DFT results

formula	space group	theory	D(E) averaged from about 0.2 eV below to about 0.2 eV above E_F [states/eV per atom]
Pt1 V4	No. 166	LDA	1.081